In2Ga3As3S3 in Pmm2 was studied in HSE06 with spin–orbit coupling, where its undoped Seebeck coefficient (900 K) equals -521 μV/K.
NbOI3 in C2 was studied in r2SCAN with spin–orbit coupling (remark: The undoped crystal's own electrons and holes change the coefficient by 10 μV/K or more up to 10¹⁹ per cm³ at 900 K, and the second set's often at heavier doping and lower temperature too. Those values hang on the gap, and on giving electrons and holes the same relaxation time. r2SCAN usually makes a gap too narrow. HSE06 gives these bands a gap of 1.42 eV), where its undoped Seebeck coefficient (600 K) equals 594 μV/K and its undoped Seebeck coefficient (900 K) equals 434 μV/K.
Within HSE06 with spin–orbit coupling, Ge2TeS2 in Cc is found to have a undoped Seebeck coefficient (900 K) of 26 μV/K.
Within r2SCAN with spin–orbit coupling, WMo2Se4S2 in P3m1 (remark: The undoped crystal's own electrons and holes change the coefficient by 10 μV/K or more up to 10¹⁹ per cm³ at 900 K, and the second set's often at heavier doping and lower temperature too. Those values hang on the gap, and on giving electrons and holes the same relaxation time. r2SCAN usually makes a gap too narrow. HSE06 gives these bands a gap of 1.13 eV) is found to have a undoped Seebeck coefficient (a, 600 K) of -362 μV/K and a undoped Seebeck coefficient (a, 900 K) of -243 μV/K.
Ca3Ga2As4 in Pnnm was studied in HSE06 with spin–orbit coupling, where its undoped Seebeck coefficient (600 K) equals -218 μV/K and its undoped Seebeck coefficient (900 K) equals -179 μV/K.
Within HSE06 with spin–orbit coupling, Al2AsP in P-4m2 is found to have a undoped Seebeck coefficient (900 K) of -334 μV/K.
Ru2ZrSi in Fm-3m was studied in HSE06 with spin–orbit coupling, where its undoped Seebeck coefficient (600 K) equals 430 μV/K and its undoped Seebeck coefficient (900 K) equals 297 μV/K.
kermesite (antimony oxysulfide) in P-1 was studied in r2SCAN with spin–orbit coupling, where its undoped Seebeck coefficient (best conducting, 900 K) equals -761 μV/K, its undoped Seebeck coefficient (second, 900 K) equals 210 μV/K and its undoped Seebeck coefficient (third, 900 K) equals 763 μV/K.
Ca2AgSi3 in Fmmm was studied in HSE06 with spin–orbit coupling, where its undoped Seebeck coefficient (a, 300 K) equals -2 μV/K, its undoped Seebeck coefficient (a, 600 K) equals -6 μV/K, its undoped Seebeck coefficient (a, 900 K) equals -12 μV/K, its undoped Seebeck coefficient (b, 300 K) equals 6 μV/K, its undoped Seebeck coefficient (b, 600 K) equals 11 μV/K and its undoped Seebeck coefficient (b, 900 K) equals 16 μV/K.
Within HSE06 with spin–orbit coupling, Sr4BiNTe in I4mm is found to have a undoped Seebeck coefficient (a, 600 K) of -158 μV/K, a undoped Seebeck coefficient (a, 900 K) of -130 μV/K and a undoped Seebeck coefficient (c, 600 K) of -85 μV/K.
Within r2SCAN with spin–orbit coupling, BaYCuTe3 in Cmcm (remark: The undoped crystal's own electrons and holes change the coefficient by 10 μV/K or more up to 10¹⁸ per cm³ at 600 K and up to 10¹⁹ at 900 K, and the second set's often at heavier doping and lower temperature too. Those values hang on the gap, and on giving electrons and holes the same relaxation time. r2SCAN usually makes a gap too narrow. HSE06 gives these bands a gap of 0.90 eV) is found to have a undoped Seebeck coefficient (300 K) of 88 μV/K and a undoped Seebeck coefficient (900 K) of -24 μV/K.
Within r2SCAN with spin–orbit coupling, Ag2HfTeO6 in R3 (remark: The undoped crystal's own electrons and holes change the coefficient by 10 μV/K or more up to 10¹⁹ per cm³ at 900 K, and the second set's often at heavier doping and lower temperature too. Those values, of which some even have their sign reversed, hang on the gap, and on giving electrons and holes the same relaxation time. r2SCAN usually makes a gap too narrow. HSE06 gives these bands a gap of 2.31 eV) is found to have a undoped Seebeck coefficient (a, 900 K) of -592 μV/K and a undoped Seebeck coefficient (c, 900 K) of -460 μV/K.
Within r2SCAN with spin–orbit coupling, Sr2Pd3P3 in Immm (remark: The undoped crystal's own electrons and holes change the coefficient by 10 μV/K or more up to 10²¹ per cm³ at 300 K, up to 10²¹ at 600 K and up to 10²¹ at 900 K, and the second set's often at heavier doping and lower temperature too. Those values, of which some even have their sign reversed, hang on the overlap, and on giving electrons and holes the same relaxation time. r2SCAN can close a real gap) is found to have a undoped Seebeck coefficient (b, 900 K) of -10 μV/K.
Within r2SCAN with spin–orbit coupling, Ca2VN3 in C2/c is found to have a undoped Seebeck coefficient (second, 900 K) of 914 μV/K.
Ba2GaSbO in P21/m was studied in r2SCAN with spin–orbit coupling (remark: The undoped crystal's own electrons and holes change the coefficient by 10 μV/K or more up to 10¹⁹ per cm³ at 600 K and up to 10²⁰ at 900 K, and the second set's often at heavier doping and lower temperature too. Those values, of which some even have their sign reversed, hang on the gap, and on giving electrons and holes the same relaxation time. r2SCAN usually makes a gap too narrow. HSE06 gives these bands a gap of 0.51 eV), where its undoped Seebeck coefficient (600 K) equals -128 μV/K and its undoped Seebeck coefficient (900 K) equals -96 μV/K.
2H-MoS2 in P63/mmc was studied in r2SCAN with spin–orbit coupling (remark: The undoped crystal's own electrons and holes change the coefficient by 10 μV/K or more up to 10¹⁸ per cm³ at 900 K, and the second set's often at heavier doping and lower temperature too. Those values hang on the gap, and on giving electrons and holes the same relaxation time. r2SCAN usually makes a gap too narrow. HSE06 gives these bands a gap of 1.42 eV), where its undoped Seebeck coefficient (a, 600 K) equals -194 μV/K, its undoped Seebeck coefficient (a, 900 K) equals -90 μV/K and its undoped Seebeck coefficient (c, 600 K) equals 413 μV/K.
Within HSE06 with spin–orbit coupling, YAuSn in P63mc is found to have a undoped Seebeck coefficient (a, 300 K) of -13 μV/K, a undoped Seebeck coefficient (a, 600 K) of -16 μV/K, a undoped Seebeck coefficient (a, 900 K) of -14 μV/K, a undoped Seebeck coefficient (c, 300 K) of -26 μV/K, a undoped Seebeck coefficient (c, 600 K) of -41 μV/K and a undoped Seebeck coefficient (c, 900 K) of -48 μV/K.
Within HSE06 with spin–orbit coupling, InSbSe in Cm is found to have a undoped Seebeck coefficient (900 K) of -393 μV/K.
Within r2SCAN with spin–orbit coupling, Hg2ZnS3 in Cmc21 (remark: The undoped crystal's own electrons and holes change the coefficient by 10 μV/K or more up to 10¹⁸ per cm³ at 600 K and up to 10¹⁹ at 900 K, and the second set's often at heavier doping and lower temperature too. Those values, of which some even have their sign reversed, hang on the gap, and on giving electrons and holes the same relaxation time. r2SCAN usually makes a gap too narrow. HSE06 gives these bands a gap of 1.25 eV) is found to have a undoped Seebeck coefficient (a, 600 K) of -403 μV/K, a undoped Seebeck coefficient (a, 900 K) of -265 μV/K, a undoped Seebeck coefficient (b, 600 K) of -415 μV/K, a undoped Seebeck coefficient (b, 900 K) of -267 μV/K, a undoped Seebeck coefficient (c, 600 K) of -450 μV/K and a undoped Seebeck coefficient (c, 900 K) of -291 μV/K.
NiPd3S4 in P42/m was studied in r2SCAN with spin–orbit coupling (remark: The undoped crystal's own electrons and holes change the coefficient by 10 μV/K or more up to 10¹⁸ per cm³ at 300 K, up to 10²⁰ at 600 K and up to 10²¹ at 900 K, and the second set's often at heavier doping and lower temperature too. Those values, of which some even have their sign reversed, hang on the gap, and on giving electrons and holes the same relaxation time. r2SCAN usually makes a gap too narrow. HSE06 gives these bands a gap of 1.06 eV), where its undoped Seebeck coefficient (a, 300 K) equals -248 μV/K, its undoped Seebeck coefficient (a, 600 K) equals -228 μV/K, its undoped Seebeck coefficient (a, 900 K) equals -198 μV/K, its undoped Seebeck coefficient (c, 300 K) equals 2 μV/K, its undoped Seebeck coefficient (c, 600 K) equals -137 μV/K and its undoped Seebeck coefficient (c, 900 K) equals -181 μV/K.
Within r2SCAN with spin–orbit coupling, ThCuPO in P4/nmm (remark: The undoped crystal's own electrons and holes change the coefficient by 10 μV/K or more up to 10²⁰ per cm³ at 300 K, up to 10²⁰ at 600 K and up to 10²⁰ at 900 K, and the second set's often at heavier doping and lower temperature too. Those values, of which some even have their sign reversed, hang on the overlap, and on giving electrons and holes the same relaxation time. r2SCAN can close a real gap) is found to have a undoped Seebeck coefficient (a, 300 K) of -7 μV/K, a undoped Seebeck coefficient (a, 600 K) of -8 μV/K, a undoped Seebeck coefficient (a, 900 K) of -3 μV/K, a undoped Seebeck coefficient (c, 300 K) of 73 μV/K, a undoped Seebeck coefficient (c, 600 K) of 84 μV/K and a undoped Seebeck coefficient (c, 900 K) of 81 μV/K.
Ag5InF8 in C2/m was studied in r2SCAN with spin–orbit coupling (remark: The undoped crystal's own electrons and holes change the coefficient by 10 μV/K or more up to 10¹⁸ per cm³ at 600 K and up to 10²⁰ at 900 K, and the second set's often at heavier doping and lower temperature too. Those values, of which some even have their sign reversed, hang on the gap, and on giving electrons and holes the same relaxation time. r2SCAN usually makes a gap too narrow. HSE06 gives these bands a gap of 2.23 eV; The holes are so heavy that they may hop rather than move in bands, which the calculation assumes), where its undoped Seebeck coefficient (best conducting, 600 K) equals -613 μV/K, its undoped Seebeck coefficient (best conducting, 900 K) equals -429 μV/K, its undoped Seebeck coefficient (second, 600 K) equals -676 μV/K, its undoped Seebeck coefficient (second, 900 K) equals -458 μV/K, its undoped Seebeck coefficient (third, 600 K) equals -665 μV/K and its undoped Seebeck coefficient (third, 900 K) equals -451 μV/K.
Within r2SCAN with spin–orbit coupling, Rb2C6O4Br2·2H2O in P21/c (remark: The undoped crystal's own electrons and holes change the coefficient by 10 μV/K or more up to 10¹⁸ per cm³ at 900 K, and the second set's often at heavier doping and lower temperature too. Those values hang on the gap, and on giving electrons and holes the same relaxation time. r2SCAN usually makes a gap too narrow. HSE06 gives these bands a gap of 2.29 eV) is found to have a undoped Seebeck coefficient (best conducting, 900 K) of 960 μV/K and a undoped Seebeck coefficient (second, 900 K) of -672 μV/K.
Within r2SCAN with spin–orbit coupling, SrCuScS3 in Cmcm (remark: The undoped crystal's own electrons and holes change the coefficient by 10 μV/K or more up to 10¹⁸ per cm³ at 900 K, and the second set's often at heavier doping and lower temperature too. Those values hang on the gap, and on giving electrons and holes the same relaxation time. r2SCAN usually makes a gap too narrow) is found to have a undoped Seebeck coefficient (600 K) of -99 μV/K and a undoped Seebeck coefficient (900 K) of -105 μV/K.
Within HSE06 with spin–orbit coupling, Ag2InAlSe4 in I-4 is found to have a undoped Seebeck coefficient (900 K) of -679 μV/K.
Within r2SCAN with spin–orbit coupling, LiAgV2O4F4 in P2/c (remark: The holes are so heavy that they may hop rather than move in bands, which the calculation assumes) is found to have a undoped Seebeck coefficient (900 K) of -248 μV/K.
Within r2SCAN with spin–orbit coupling, pyrargyrite silver thioantimonite in R3c (remark: The undoped crystal's own electrons and holes change the coefficient by 10 μV/K or more up to 10¹⁸ per cm³ at 900 K, and the second set's often at heavier doping and lower temperature too. Those values hang on the gap, and on giving electrons and holes the same relaxation time. r2SCAN usually makes a gap too narrow. HSE06 gives these bands a gap of 1.44 eV) is found to have a undoped Seebeck coefficient (600 K) of -15 μV/K and a undoped Seebeck coefficient (900 K) of 15 μV/K.
Within HSE06 with spin–orbit coupling, Sr8CaP6 in R-3 is found to have a undoped Seebeck coefficient (a, 600 K) of -640 μV/K, a undoped Seebeck coefficient (a, 900 K) of -461 μV/K, a undoped Seebeck coefficient (c, 600 K) of 398 μV/K and a undoped Seebeck coefficient (c, 900 K) of 247 μV/K.
LuBi2O4I in P4/mmm was studied in r2SCAN with spin–orbit coupling, where its undoped Seebeck coefficient (a, 900 K) equals -290 μV/K and its undoped Seebeck coefficient (c, 900 K) equals -752 μV/K.
Within r2SCAN with spin–orbit coupling, wurtzite cadmium selenide (remark: The undoped crystal's own electrons and holes change the coefficient by 10 μV/K or more up to 10¹⁸ per cm³ at 900 K, and the second set's often at heavier doping and lower temperature too. Those values hang on the gap, and on giving electrons and holes the same relaxation time. r2SCAN usually makes a gap too narrow. HSE06 gives these bands a gap of 1.45 eV) is found to have a undoped Seebeck coefficient (600 K) of -696 μV/K and a undoped Seebeck coefficient (900 K) of -462 μV/K.
Within HSE06 with spin–orbit coupling, CuH in P63mc is found to have a undoped Seebeck coefficient (a, 900 K) of 568 μV/K and a undoped Seebeck coefficient (c, 900 K) of -403 μV/K.
Within r2SCAN with spin–orbit coupling, CdZnO2 in P-4m2 (remark: The undoped crystal's own electrons and holes change the coefficient by 10 μV/K or more up to 10¹⁹ per cm³ at 600 K and up to 10²⁰ at 900 K, and the second set's often at heavier doping and lower temperature too. Those values, of which some even have their sign reversed, hang on the gap, and on giving electrons and holes the same relaxation time. r2SCAN usually makes a gap too narrow. HSE06 gives these bands a gap of 1.44 eV) is found to have a undoped Seebeck coefficient (a, 300 K) of -498 μV/K, a undoped Seebeck coefficient (a, 600 K) of -241 μV/K, a undoped Seebeck coefficient (a, 900 K) of -161 μV/K, a undoped Seebeck coefficient (c, 300 K) of -494 μV/K, a undoped Seebeck coefficient (c, 600 K) of -230 μV/K and a undoped Seebeck coefficient (c, 900 K) of -152 μV/K.